r²SCAN predicts that Dion–Jacobson layered perovskite Nb2BiCsO7 (temperature: 300 K) has a lattice thermal conductivity κL of an individual 100 nm crystallite along the a axis of 0.76 W/m·K, a lattice thermal conductivity κL of an individual 100 nm crystallite along the b axis of 1.9 W/m·K and a lattice contribution to the thermal conductivity along c within one grain of size 100 nm of 1.9 W/m·K.
r²SCAN predicts that SrMg3Si2 (C2/m) (at 300 K) (remark: metallic, and in good metals electrons carry most of the heat; the lattice part leaves out scattering by electrons, so may be too high) has a lattice thermal conductivity κL of an individual 100 nm crystallite along the a axis of 1.6 W/m·K, a lattice thermal conductivity κL of an individual 100 nm crystallite along the b axis of 1.9 W/m·K and a lattice contribution to the thermal conductivity along c within one grain of size 100 nm of 1.4 W/m·K.